{"compound": "monoclinic ordered Sc0.5Al0.5N", "space_group": "Pm", "system": "neutral vacancy on the nitrogen sublattice (site 1 of 8), simulation box of 32 atoms", "method": "PBEsol", "remark": "doubtful", "net spin moment of the cell [μB]": 0.124, "largest spin moment on one atom [μB]": 0.016}
{"compound": "CdGa4P4S", "space_group": "Cm", "system": "Ti substituting for Ga (site 2 of 4), 1 in 12", "method": "PBE0", "net spin moment of the cell [μB]": 1, "largest spin moment on one atom [μB]": 0.826}